Q: What does r2SCAN+rVV10 give for Rb4Au6Se3S2 (P31m, no. 157)?
A: The average partial charge on rubidium by Bader partitioning is 0.82 e, the average partial charge on gold by Bader partitioning is -0.08 e, the average partial charge on selenium by Bader partitioning is -0.59 e and the average partial charge on sulfur by Bader partitioning is -0.51 e.

Task: estimate the r²SCAN result for Mg4SnBi (C2/m, no. 12).
Answer: average partial charge on magnesium by Bader partitioning 1.43 e, average partial charge on tin by Bader partitioning -3.17 e and average partial charge on bismuth by Bader partitioning -2.54 e

Q: What does r²SCAN give for LaYSc4 (Cmcm, no. 63)?
A: The average partial charge on lanthanum by Bader partitioning is -0.21 e, the average partial charge on yttrium by Bader partitioning is 0.64 e and the average partial charge on scandium by Bader partitioning is -0.11 e.

Q: What does r2SCAN+rVV10 give for Ba12RhAu5 (C2/m, no. 12)?
A: The average partial charge on barium by Bader partitioning is 0.82 e, the average partial charge on rhodium by Bader partitioning is -1.89 e and the average partial charge on gold by Bader partitioning is -1.59 e.